With r2SCAN-L, we obtain for Ti2ZrBa3O9 (space group Amm2) (under 3 GPa) (remark: doubtful) a reciprocal of the direction-averaged inverse hole effective mass of 1.467 m_e. Calculations on NiNb2Te6 (space group C2/m) with r2SCAN+rVV10 yield a layer exfoliation energy of 21.9 meV Å⁻², an exfoliation energy per atom of 87 meV per atom, a single-layer electronic density of states at the Fermi energy of 0.28 per eV per atom, an energy overlap between the valence and conduction bands of a single layer of 0.48 eV and a work function W of the 2D sheet of 4.86 eV. With DFT-r2SCAN, we obtain for ZnMg3CdS2Te3 (space group Cm) a calculated energy band gap of 1.76 eV. Calculations on F-43m SiGe(110) covered by Cm ScAl3N4(010) [wurtzite (11-20)] with r2SCAN+rVV10 with HSE06 band edges yield an E_v(ScAl3N4) - E_v(SiGe) of -2.81 eV and an E_c(ScAl3N4) - E_c(SiGe) of 1.22 eV.